Calculated properties

According to DFT-r2SCAN, ordered CdSiSb0.4As1.6 (I-4, no. 82) has a magnetic moment of 0.00 μB/atom. According to DFT-PBE, NiNa3H5 (P4/nmm, no. 129) has a magnetic moment of 0.00 μB/atom. At the r²SCAN+rVV10 level, BaTeCl6 (R-3, no. 148) shows a magnetic moment of 0.00 μB/atom. At the DFT-PBE level, Fe3Ti2Nb2O12 (C2/m) shows a magnetic moment of 0.00 μB/atom. According to rev-vdW-DF2, bismuth zinc titanate (I4mm, no. 107) has a magnetic moment of 0.00 μB/atom. According to DFT-r2SCAN, ZnNi3Ta4 (Fm-3m, no. 225) has a magnetic moment of 0.00 μB/atom. According to DFT-r2SCAN, SrV2F6 (C2/m) has a magnetic moment of 0.00 μB/atom. According to r²SCAN+rVV10, α-lithium boron nitride has a magnetic moment of 0.00 μB/atom. At the DFT-r2SCAN level, MgNaCsI4 (I222, no. 23) shows a magnetic moment of 0.00 μB/atom. At the DFT-r2SCAN level, Ni3Hf (R-3m, no. 166) shows a magnetic moment of 0.00 μB/atom. At the DFT-PBE level, PtCaSrAs (P4/nmm, no. 129) shows a magnetic moment of 0.00 μB/atom. According to DFT-r2SCAN, YS2H (P21/m, no. 11) has a magnetic moment of 0.00 μB/atom. At the DFT-PBE level, GdCd4O10B3 (Cm, no. 8) shows a magnetic moment of 0.00 μB/atom. At the DFT-r2SCAN level, CsF2 (Pa-3) shows a magnetic moment of 0.33 μB/atom. According to DFT-PBE, V5Mo3MnSn (Cm) has a magnetic moment of 0.00 μB/atom. At the r²SCAN+U level, Mn2O5As (C2/c, no. 15) (remark: the magnetic order is undecided) shows a magnetic moment of 0.00 μB/atom. At the DFT-r2SCAN level, tricopper antimonide (I4/mmm, no. 139) shows a magnetic moment of 0.00 μB/atom. According to DFT-PBE, MnLi2F4 (Pc, no. 7) has a magnetic moment of 0.00 μB/atom. According to r²SCAN+rVV10, InSnCl3 (Pnma) has a magnetic moment of 0.00 μB/atom. According to DFT-r2SCAN, Ni2SrF6 (I-42m, no. 121) has a magnetic moment of 0.00 μB/atom. At the r²SCAN+rVV10 level, Al3Ni2Co3Zr4 (Amm2, no. 38) shows a magnetic moment of 0.00 μB/atom. At the DFT-r2SCAN level, K2PdAs2 (Cmcm) shows a magnetic moment of 0.11 μB/atom. At the r²SCAN+U level, Mg2NiO3 (P3112) shows a magnetic moment of 0.00 μB/atom. At the r²SCAN+rVV10 level, ZrAu2Zn (Fm-3m) shows a magnetic moment of 0.00 μB/atom. According to DFT-PBEsol, GaTa7 (Pm-3, no. 200) has a magnetic moment of 0.00 μB/atom. According to DFT-r2SCAN, TlIrBaH6 (F-43m, no. 216) has a magnetic moment of 0.00 μB/atom. At the DFT-PBE level, the (110) surface of GdO (F-43m) (7.6 Å film) (remark: not the ground state) shows a magnetic moment of 3.50 μB/atom. At the DFT-PBEsol level, Th4BiPbN4 (P4/mmm, no. 123) shows a magnetic moment of 0.00 μB/atom. According to DFT-HSE06, BiAgAs2S6 (P312, no. 149) has a magnetic moment of 0.00 μB/atom. According to DFT-PBEsol, the (100) surface plane of YFeAsS (P4/nmm, no. 129) (8.9 Å slab) has a magnetic moment of 0.49 μB/atom. According to DFT-r2SCAN, IrTh4As3 (P4/nmm, no. 129) has a magnetic moment of 0.00 μB/atom. According to r²SCAN+U, Fe4K13O17 (I-4, no. 82) has a magnetic moment of 0.38 μB/atom.